First-principles data

Boltzmann equation in the hybrid HSE06 gives Mg4ZnO5 (space group C2/m) a κC/(κP + κC) at 300 K (phonon BTE, HSE06) of 5.00 %, a max-to-min anisotropy ratio of the phonon thermal conductivity at 300 K from HSE06 BTE calculations of 1.84, a smallest eigenvalue of κ_lat (HSE06, phonon BTE, T = 300 K) of 10.96 W m-1 K-1, an average fractional linewidth Γ/ω at T = 300 K from the HSE06 phonon BTE of 1.50 % and a Tr(κph)/3 at 300 K at the HSE06 level of 15.59 W m-1 K-1.